Computed values

compound, symmetry, theory, "conventional cell volume (hexagonal axes, Z = 3) [Å³]"
Mg4Pd3Zn, "R-3m, #166", optB88-vdW, 393.4